First-principles data

Within LDA, Co1 Hg1 S2 [R-3m, No. 166] is found to have a volume of the conventional unit cell (hexagonal axes) of 205.0 Å³ and a number of formula units Z of 3. Within r²SCAN, Ga9 La3 Mn2 [Immm, No. 71] is found to have a unit cell volume of 557.5 Å³ and a number of atoms in the cell of 28. C3 Nb2 Ru2 [C2/m, No. 12] was studied in r²SCAN, where its cell volume equals 166.9 Å³ and its number of formula units Z equals 2. Ge4 Nb5 [Pnma, No. 62] was studied in r²SCAN, where its volume of the conventional unit cell equals 603.0 Å³ and its number of formula units Z equals 4.